CrMnTe3Zn (space group I4mm) was studied in r²SCAN+rVV10, where its mass density equals 6.53 g/cc, its formation energy ΔEcp relative to the most competing phases equals 136 meV/atom, its atomisation energy per atom equals 3.10 eV/atom and its DOS at the Fermi level equals 0.22 per eV per atom.

HfRhRuSc (space group P4mm) was studied in r2SCAN, where its plasma frequency equals 3.75 eV, its rms electron group velocity at EF equals 5.49 ×10⁵ m/s, its ρλ equals 21.3 ×10⁻¹⁶ Ω m², its min. plasma freq. equals 3.22 eV, its maximum plasma energy ħω_p equals 3.99 eV and its figure of merit ρλ along the optimal transport axis equals 18.3 ×10⁻¹⁶ Ω m².

In2K3Sb3 (space group Cmcm) was studied in r²SCAN+rVV10, where its E above hull equals 21 meV/atom, its atomisation energy per atom equals 2.56 eV/atom, its mass density equals 4.31 g/cc and its formation enthalpy with spin-orbit coupling equals -0.505 eV/atom.

Within vdW-DF2, O1-NiO2 (space group P-3m1) ([1-100] axis strained uniaxially by +1.6%) (remark: doubtful: it relaxed to a cell whose proportions differ from the given one's by over 8%) is found to have a min. optical phonon freq. at Γ (imag. as negative) of 445.5 cm-1.

NSSc2 (space group R-3m) was studied in r2SCAN, where its 11 component of the elastic stiffness tensor in Voigt notation equals 284 GPa, its 12 component of the elastic stiffness tensor in Voigt notation equals 78.7 GPa, its 13 component of the elastic stiffness tensor in Voigt notation equals 81.5 GPa, its 33 component of the elastic stiffness tensor in Voigt notation equals 272 GPa, its 44 component of the elastic stiffness tensor in Voigt notation equals 115 GPa and its 14 component of the elastic stiffness tensor in Voigt notation equals 13.1 GPa.

Within the study of adsorption in HSE06+D4 (starting from r²SCAN's structures), a (201)-oriented ordered Hf0.25Ti0.75N surface (space group Cmmm) is found to have a ΔE_ads of H (HSE06-D4) of -0.41 eV, an E_ads of OH (HSE06+D4) of -1.862 eV and a hydrogen adsorption energy minus OH adsorption energy from HSE06 with the D4 dispersion correction of 1.45 eV.

Ag4AuZn2 (space group Pbam) was studied in r2SCAN, where its bulk resistivity times mean free path along the axis where the product is largest equals 13.5 ×10⁻¹⁶ Ω m².

Eu6PoO12 (space group R-3) was studied in r2SCAN, where its saturation magnetization equals 1.50 T.